Crystal  Space group  Method  Result
SrMg$_{2}$Hf$_{2}$O$_{7}$  No. 139  r2SCAN + SOC  valence spin splitting 0.00 meV; valence spin splitting coefficient α 0.00 eV Å; conduction spin splitting 0.00 meV; conduction spin splitting coefficient α 0.00 eV Å
Cs$_{3}$AsO$_{3}$S  No. 11  r2SCAN + SOC  valence spin splitting 0.00 meV; valence spin splitting coefficient α 0.00 eV Å; conduction spin splitting 0.00 meV; conduction spin splitting coefficient α 0.00 eV Å
BaMgBr$_{4}$  No. 88  r2SCAN + SOC  valence spin splitting 0.00 meV; valence spin splitting coefficient α 0.00 eV Å; conduction spin splitting 0.00 meV; conduction spin splitting coefficient α 0.00 eV Å
SrIr2As2  P3221  r2SCAN + SOC  valence spin splitting 81 meV; conduction spin splitting 130 meV
Ba$_{2}$BiO$_{4}$  No. 5  r2SCAN + SOC  valence spin splitting 2 meV; conduction spin splitting 2 meV
C$_{12}$H$_{6}$Br$_{4}$O$_{4}$S  No. 15  r2SCAN + SOC  valence spin splitting 0.00 meV; valence spin splitting coefficient α 0.00 eV Å; conduction spin splitting 0.00 meV; conduction spin splitting coefficient α 0.00 eV Å
Rb$_{2}$(HF)(BF$_{4}$)F  No. 8  r2SCAN + SOC  valence spin splitting 9 meV; valence spin splitting coefficient α 0.07 eV Å; conduction spin splitting 0.00 meV
SrAu2GeS4  I222  r2SCAN + SOC  valence spin splitting 21 meV; valence spin splitting coefficient α 0.22 eV Å; conduction spin splitting 8 meV; conduction spin splitting coefficient α 0.28 eV Å
Rb$_{3}$NaTh$_{3}$S$_{8}$  No. 166  r2SCAN + SOC  valence spin splitting 0.00 meV; valence spin splitting coefficient α 0.00 eV Å; conduction spin splitting 0.00 meV; conduction spin splitting coefficient α 0.00 eV Å
magnesium chromate(VI) (MgCrO$_{4}$)  No. 63  r2SCAN + SOC  valence spin splitting 0.00 meV; valence spin splitting coefficient α 0.00 eV Å; conduction spin splitting 0.00 meV; conduction spin splitting coefficient α 0.00 eV Å
C$_{2}$H$_{9}$ClFeN$_{3}$O$_{3}$S  No. 2  r2SCAN + SOC  valence spin splitting 0.00 meV; valence spin splitting coefficient α 0.00 eV Å; conduction spin splitting 0.00 meV; conduction spin splitting coefficient α 0.00 eV Å
NaVO$_{2}$(IO$_{3}$)$_{2}$·H$_{2}$O  No. 4  r2SCAN + SOC  valence spin splitting 4 meV; conduction spin splitting 0.00 meV
SrSc$_{2}$Se$_{4}$  No. 62  r2SCAN + SOC  valence spin splitting 0.00 meV; valence spin splitting coefficient α 0.00 eV Å; conduction spin splitting 0.00 meV; conduction spin splitting coefficient α 0.00 eV Å
Ba2AgBi  Fm-3m  r2SCAN + SOC  valence spin splitting 0.00 meV; valence spin splitting coefficient α 0.00 eV Å; conduction spin splitting 0.00 meV; conduction spin splitting coefficient α 0.00 eV Å
trilithium hexafluorogallate (Li$_{3}$GaF$_{6}$)  No. 33  r2SCAN + SOC  valence spin splitting 0.00 meV; conduction spin splitting 0.00 meV
alpha-Rb$_{2}$Al$_{2}$O(BO$_{3}$)$_{2}$  -  r2SCAN + SOC  valence spin splitting 0.00 meV; valence spin splitting coefficient α 0.00 eV Å; conduction spin splitting 0.00 meV; conduction spin splitting coefficient α 0.00 eV Å
Tl$_{2}$HAsO$_{4}$  No. 1  r2SCAN + SOC  valence spin splitting 0.00 meV; valence spin splitting coefficient α 0.08 eV Å; conduction spin splitting 80 meV
Au$_{2}$InAsSe$_{4}$  No. 1  r2SCAN + SOC  valence spin splitting 110 meV; conduction spin splitting 67 meV
PbY$_{2}$CdO$_{6}$  No. 146  r2SCAN + SOC  valence spin splitting 18 meV; valence spin splitting coefficient α 0.23 eV Å; conduction spin splitting 0.00 meV
Na4Sc3AlS8  R-3m  r2SCAN + SOC  valence spin splitting 0.00 meV; valence spin splitting coefficient α 0.00 eV Å; conduction spin splitting 0.00 meV; conduction spin splitting coefficient α 0.00 eV Å
OsSbTe  No. 14  r2SCAN + SOC  valence spin splitting 0.00 meV; valence spin splitting coefficient α 0.00 eV Å; conduction spin splitting 0.00 meV; conduction spin splitting coefficient α 0.00 eV Å
ordered Mg$_{0.8}$Cd$_{0.2}$Te  No. 156  r2SCAN + SOC  valence spin splitting 0.00 meV; conduction spin splitting 0.00 meV; conduction spin splitting coefficient α 0.30 eV Å
KTlCdF$_{4}$  No. 107  r2SCAN + SOC  valence spin splitting 1 meV; conduction spin splitting 45 meV
C$_{9}$H$_{16}$ClNO$_{5}$  No. 2  r2SCAN + SOC  valence spin splitting 0.00 meV; valence spin splitting coefficient α 0.00 eV Å; conduction spin splitting 0.00 meV; conduction spin splitting coefficient α 0.00 eV Å